DFT results

tetragonal Ti2VAl (P4/mmm)
functional: r2SCAN
titanium 3d density of states at the Fermi energy per eV per titanium atom: 1.27
vanadium 3d density of states at the Fermi energy per eV per vanadium atom: 1.04
aluminum 3p density of states at the Fermi energy per eV per aluminum atom: 0.17

orthorhombic Y2Ni2In (Cmmm)
functional: r2SCAN
temperature coefficient of resistivity at 300 K: 0.35 % per K
volume resistivity at 77 K: 3.2 μΩ·cm
lowest 8 nm nanowire resistivity among the three axes at 300 K: 17 μΩ·cm
current-weighted electron mean free path at 300 K: 8.6 nm
transport relaxation time τtr (Drude model, 300 K): 15 fs
Wiedemann–Franz estimate of κe at T = 300 K: 41 W/(m·K)

monoclinic AlIn3P3Sb (Pm), -1.2% [100] uniaxial strain
functional: PBEsol
volume per atom: 25.9 Å^3/atom

triclinic C21H10BrClMnNO4 (P-1)
functional: r2SCAN+rVV10
electric field gradient (EFG) Vzz at nitrogen nuclei: -5.42 ×10²¹ V/m²
EFG asymmetry parameter η at the N site: 0.11
modulus of the nitrogen nuclear quadrupole coupling e²Qq/h: 2.68 MHz
highest nuclear quadrupole resonance frequency of nitrogen: 2.08 MHz
electric field gradient (EFG) Vzz at manganese nuclei: 3.23 ×10²¹ V/m²
EFG asymmetry parameter η at the Mn site: 0.97

tetragonal Co2FeAl (P4/mmm)
functional: r2SCAN
electric field gradient (EFG) Vzz at cobalt nuclei: -0.85 ×10²¹ V/m²
EFG asymmetry parameter η at the Co site: 0.81
modulus of the cobalt nuclear quadrupole coupling e²Qq/h: 8.64 MHz
highest nuclear quadrupole resonance frequency of cobalt: 1.72 MHz
electric field gradient (EFG) Vzz at iron nuclei: -1.38 ×10²¹ V/m²
EFG asymmetry parameter η at the Fe site: 0.00

orthorhombic MnCoPtNi (Pmmm)
functional: HSE06
polycrystalline longitudinal sound velocity: 4.624 km/s
polycrystalline transverse sound velocity: 2.474 km/s
Debye temperature (elastic): 344.1 K

hexagonal ordered Mg0.5Cd0.5Te (P-6m2), 4/4 superlattice
functional: HSE06
volume per atom: 27.2 Å^3/atom

tetragonal ordered In2.5Ga0.5S4 (I-4)
functional: PET-OMAD-S (machine-learned potential)
bulk modulus K: 47 GPa